Calculated properties

r2SCAN+rVV10 predicts that Dy3GaO6 in Cmc21 has a cell volume of 522.4 Å³ and a number of atoms in the cell of 40.
r²SCAN predicts that ordered BaSi0.75Ge0.25N2 in P-4 has a cell volume of 236.4 Å³ and a number of atoms in the cell of 16.
r²SCAN predicts that Ra3CaF8 in I4/mmm has a cell volume of 466.1 Å³ and a number of formula units Z of 2.
r2SCAN+rVV10 predicts that Pt4CuSb3 in R-3m has a cell volume (hexagonal axes, Z = 12) of 1803 Å³.
r²SCAN gives MgTiWO6 in P3 a cell volume of 94.50 Å³, a number of atoms in the cell of 9 and a volume per atom of 10.50 Å³.
r2SCAN+rVV10 gives Ga2SnO3 in P21 a cell volume of 961.2 Å³ and a number of atoms in the cell of 72.
OFR2 predicts that HfMo3 in P4/mmm has a cell volume (Z = 1) of 65.61 Å³ and a volume per atom of 16.40 Å³.
PET-OMat-S (machine-learned potential) predicts that RhPt5 in Cmmm has a cell volume (12 atoms) of 184.3 Å³.
r²SCAN gives PaNSe in P4/nmm a cell volume (6 atoms) of 106.4 Å³.
PET-OMAD-S (machine-learned potential) predicts that CuTlSe2 in I-42d has a cell volume of 401.4 Å³ and a number of atoms in the cell of 16.
LDA gives TaRuN in P4/nmm a cell volume (6 atoms) of 69.07 Å³.
r²SCAN gives Mg6PtAu2 in P-62m a cell volume of 171.9 Å³ and a number of formula units Z of 1.